When cesium cobalt fluoride (CsCoF6) [No. 12] is calculated with HSE06, the maximum absolute site-projected moment within Co spheres is 1.68 μ_B. We ran HSE06 on BiMnInO6 [P-31c] and found that its maximum absolute site-projected moment within Mn spheres is 2.62 μ_B. When K4LiCe3Se8 [R-3m] is calculated with HSE06, the maximum absolute site-projected moment within Ce spheres is 0.99 μ_B. When bismuth iron titanium oxide (Bi2FeTiO6) [No. 6] is calculated with HSE06, the maximum absolute site-projected moment within Fe spheres is 3.27 μ_B. We ran HSE06 on C4H8CuN4O8 [No. 15] and found that its maximum absolute site-projected moment within Cu spheres is 0.77 μ_B. When C18H4CuF10N2O4 [No. 2] is calculated with HSE06, the maximum absolute site-projected moment within Cu spheres is 0.73 μ_B. When Ta3Te2S4 [No. 156] is calculated with HSE06, the maximum absolute site-projected moment within Ta spheres is 0.36 μ_B and the maximum absolute site-projected moment within Te spheres is 0.13 μ_B. We ran HSE06 on lanthanum praseodymium chromium oxide (LaPrCr2O8) [No. 119] (remark: 4f moments left out) and found that its maximum absolute site-projected moment within Cr spheres is 0.76 μ_B. When strontium manganese oxide (Sr5Mn5O13) [No. 83] is calculated with HSE06, the maximum absolute site-projected moment within Mn spheres is 3.20 μ_B. We ran HSE06 on potassium sodium iridium oxide (K2NaIrO4) [No. 82] and found that its maximum absolute site-projected moment within Ir spheres is 0.70 μ_B and its maximum absolute site-projected moment within O spheres is 0.21 μ_B. We ran HSE06 on niobium selenide (NbSe2) [No. 187] and found that its maximum absolute site-projected moment within Nb spheres is 0.62 μ_B. We ran HSE06 on francium fluoride (FrF2) [No. 139] and found that its maximum absolute site-projected moment within F spheres is 0.48 μ_B. We ran HSE06 on radium nickel osmium oxide (RaNiOsO6) [No. 149] and found that its maximum absolute site-projected moment within Ni spheres is 1.68 μ_B. We ran HSE06 on chromium neptunium fluoride (CrNpF6) [No. 148] and found that its maximum absolute site-projected moment within Np spheres is 3.44 μ_B and its maximum absolute site-projected moment within Cr spheres is 2.46 μ_B. When Rb3AgCd2F9 [P-3m1] is calculated with HSE06, the maximum absolute site-projected moment within Ag spheres is 0.64 μ_B. We ran HSE06 on La7BCl12 [No. 148] and found that its maximum absolute site-projected moment within La spheres is 0.17 μ_B and its maximum absolute site-projected moment within B spheres is 0.13 μ_B. We ran HSE06 on SnFeSbO6 [No. 163] and found that its maximum absolute site-projected moment within Fe spheres is 4.15 μ_B. When lithium vanadium oxide (Li3V5O10) [No. 2] is calculated with HSE06, the maximum absolute site-projected moment within V spheres is 1.50 μ_B. When MnBrCl2 [C2/m] is calculated with HSE06, the maximum absolute site-projected moment within Mn spheres is 3.76 μ_B. When MnK2Si3O8 [No. 1] is calculated with HSE06, the maximum absolute site-projected moment within Mn spheres is 4.06 μ_B. We ran HSE06 on rubidium chromium fluoride (Rb3CrF6) [No. 225] and found that its maximum absolute site-projected moment within Cr spheres is 2.43 μ_B. When strontium vanadium oxide (SrV2O5) [No. 59] is calculated with HSE06, the maximum absolute site-projected moment within V spheres is 0.71 μ_B. When PbFe3C4O12 [No. 5] is calculated with HSE06, the maximum absolute site-projected moment within Fe spheres is 3.50 μ_B. When copper gallium fluoride (Cu3GaF8) [No. 5] is calculated with HSE06, the maximum absolute site-projected moment within Cu spheres is 0.81 μ_B.